crystal; symmetry; system; method; remark; result; measured
La₂YSn₂; P4/mbm; -; r2SCAN; -; density 6.25 g/cm³; -
amorphous Si₂₁.₁Al₁₂Sr₃.₃O₆₃.₆; -; -; r2SCAN+rVV10; a learned potential made the glass; density 2.73 g/cm³; -
NaLi₂NiBe₂Ga₄As₄; R3̄m; -; PBEsol; -; "density 4.83 g/cm³; energy above competing phases 55 meV/atom; states at Fermi level 0.06 per eV per atom"; -
GeI₃; R3̄; -; r2SCAN+rVV10; -; "density 4.45 g/cm³; energy above competing phases 0 meV/atom; cohesive energy 2.38 eV/atom"; -
CaGaN; P4/nmm; -; r2SCAN; -; "density 4.296 g/cm³; mean distance to the nearest neighbour 2.038 Å; lattice constant a 3.567 Å; lattice constant c 7.521 Å; mean distance from the Ga site to its first shell of neighbours 1.847 Å"; "a = 3.57, c = 7.558 Å (Z phase, filled θ-CuTi type); CaGaN (phase not stated): density = 4.268 g/cm³ (tetragonal, X-ray density)"
ScHf₆TaGe₁₆; C2; -; r2SCAN; -; "density 9.65 g/cm³; energy above competing phases 28 meV/atom; cohesive energy 5.12 eV/atom; states at Fermi level 0.28 per eV per atom"; -
Fe₃Co₃N₂; P321; -; r2SCAN; -; "density 7.68 g/cm³; energy above competing phases 233 meV/atom; cohesive energy 4.65 eV/atom; states at Fermi level 0.55 per eV per atom"; -
amorphous GeAsSe (atomic ratio Ge:As:Se = 15:29:56); -; -; r2SCAN+rVV10; a learned potential made the glass; "density 4.283 g/cm³; Young's modulus 15.682 GPa; mean coordination 2.593; mean bond length 2.416 Å; formation energy -0.101 eV/atom"; -
LaZrPt; Pnma; -; r2SCAN; -; "density 9.50 g/cm³; energy above competing phases 48 meV/atom; cohesive energy 5.95 eV/atom; states at Fermi level 0.98 per eV per atom"; -
Fe2Ge; Pbcm; no spin; r2SCAN; -; "density 8.98 g/cm³; cohesive energy 3.86 eV/atom; states at Fermi level 1.724 per eV per atom"; -
Cu₂PF; P1̄; -; r2SCAN+rVV10; -; "density 5.43 g/cm³; energy above competing phases 89 meV/atom; cohesive energy 4.00 eV/atom; states at Fermi level 0.23 per eV per atom"; -
amorphous Al₁₃.₃Mg₁₂.₄Si₁₂Zr₆.₆O₂₇.₈N₂₇.₈; -; -; r2SCAN+rVV10; a learned potential made the glass; density 3.41 g/cm³; -